Calculated properties

Within rev-vdW-DF2, MoWFe<sub>6</sub>Si<sub>4</sub> in I4/mmm is found to have a unit cell volume of 268.8 Å³ and a number of atoms in the cell of 24.
Within PET-OMat-S (machine-learned potential), Mn<sub>3</sub>Zn<sub>2</sub>Ga<sub>2</sub> in C2/m is found to have a unit cell volume of 195.1 Å³ and a number of formula units Z of 2.
Ti<sub>2</sub>PdAu in Fm-3m was studied in DFT-PBEsol, where its unit cell volume equals 256.3 Å³ and its number of atoms in the cell equals 16.
Within DFT-PBEsol, Ga3NP2 in I-4m2 is found to have a unit cell volume (12 atoms) of 201.5 Å³.
Be<sub>3</sub>GeAs<sub>2</sub>Te<sub>2</sub> in P-4m2 was studied in DFT-r2SCAN, where its unit cell volume equals 338.2 Å³ and its number of formula units Z equals 2.
Within DFT (LDA), WC-type TaN is found to have a unit cell volume (Z = 1) of 20.81 Å³.
Within DFT-PBEsol, WV3Si2Ge2 in Pm is found to have a unit cell volume of 111.5 Å³ and a number of atoms in the cell of 8.
Sr<sub>2</sub>AlNbO<sub>6</sub> in I4/m was studied in Hartree-Fock (remark: doubtful), where its unit cell volume equals 236.7 Å³ and its number of formula units Z equals 2.